compound  symmetry  method  n_o(589 nm)  index of refraction for c-polarized light (589 nm)
Rb3Hg2F9  P-3m1  r²SCAN shifted to the HSE06 gap  0.39  0.55
C1 N2 Nd1 O2 Pr1  P3m1, no. 156  r²SCAN shifted to the HSE06 gap  1.89  2.22